Simulation summary

[SOGGA] CdHgZn2S4 (space group P-42m), +5.4% shear strain between [110] and [001]: lowest zone-centre optic mode frequency (negative when imaginary) = 39.79 1/cm
[r2SCAN+SOC] LiPb₂BiSe₄ (space group P2/m): r²SCAN bandgap including SOC = 0.00 eV
[r²SCAN] LaRu2Si2N (space group I4/mmm): density of states at the Fermi level = 0.22 per eV per atom
[r2SCAN with HSE06's shift] amorphous InSnGaOx (In:Sn:Ga = 47:31:22) (remark: a learned potential made the glass): RI at 633 nm = 2.081